Computed values

formula  symmetry  method  energy above hull (E_hull) [meV atom⁻¹]  cohesive energy of the solid [eV/atom]  density of states at the Fermi level [per eV per atom]  band value of the electronic specific heat coefficient [mJ/(mol K²)]  theoretical density [g/cc]  energy of formation including the spin-orbit interaction [eV/atom]
Au3SiBi  Pmn21  r2SCAN meta-GGA  55  3.40  0.21  2.45  12.65  0.054